Computed values

Within DFT-r2SCAN, β-B2O3 (Cmc21) is found to have an electron mass (along c) of 0.49 m_e, an electron mass (along b) of 0.60 m_e and an electron mass (along a) of 0.92 m_e.